Calculated properties

Crystal & Space group & Method & Result \\
\hline
Zr$_{3}$Ti$_{3}$GeSi$_{2}$ & P31m & r2SCAN & cell length a 7.070 angstrom; cell length c 3.694 angstrom \\
YCo$_{4}$Al & F$\bar{4}$3m & r2SCAN & interband contribution to ε$_{2}$ at 3 eV 12; interband contribution to ε$_{2}$ at 5 eV 9.7 \\
NaTlMg$_{2}$F$_{6}$ & P4/mmm & r2SCAN & convex hull distance ΔE$_{hull}$ 27 meV atom⁻¹; E$_{coh}$ per atom 4.45 eV per atom; density 5.12 g/cm³; DFT+SOC formation energy -3.244 eV per atom \\
Rb8Au2O3 & C2/m & r2SCAN+rVV10 & convex hull distance ΔE$_{hull}$ 51 meV atom⁻¹; E$_{coh}$ per atom 2.56 eV per atom; density 4.11 g/cm³; DFT+SOC formation energy -0.786 eV per atom \\